half-Heusler MgLiSb by r2SCAN+rVV10 -> total spin moment per formula unit 0.00 μB
CuLa16O16Se3S8 (space group Cm) by r²SCAN (remark: the magnetic order is undecided) -> magnetic moment 1.00 μB/formula unit
Sn2TiO4 (space group P42/mbc) by r²SCAN -> magnetic moment per formula unit 0.00 μB
Co3Ni (space group I4/mmm) by PBEsol+SOC -> magnetic moment 5.51 μB per formula unit
CrAuS2 (space group R-3m) by HSE06 -> net magnetisation per formula unit 0.00 Bohr magnetons
FeCoPdMn (space group Pmmm) by vdW-DF-cx (remark: another spin order may be lower) -> total magnetic moment 8.60 μB per formula unit
Nb2BN (space group Cmcm) by r²SCAN -> net magnetisation per formula unit 0.00 Bohr magnetons
Ag7Mn (space group P-1) by GGA-PBEsol (remark: another spin order may be lower) -> magnetic moment 3.97 μB per formula unit
EuCO3 (space group Pmmn) by r2SCAN+rVV10 -> total magnetic moment 7.0 μB per formula unit
InHgMg2 (space group P4/mmm) by r²SCAN -> net magnetisation per formula unit 0.00 Bohr magnetons
Ni2GdP2 (space group I4/mmm) by r²SCAN -> magnetic moment 0.00 μB/formula unit
NbGaO4 (space group C2/m) by HSE06 -> total magnetic moment 0.00 μB per formula unit